With r²SCAN+U, we obtain for CuNiCoO4 [No. 12] a magnetization M of 0.0 μB/atom. Calculations on TaCo2 [No. 227] (lattice fixed to that of PuCo2) with LDA yield a magnetization M of 0.2 μB/atom.